Calculated properties

DFT (r2SCAN) gives GdH2 (Fm-3m) a total spin moment of 0.00 μB per formula unit.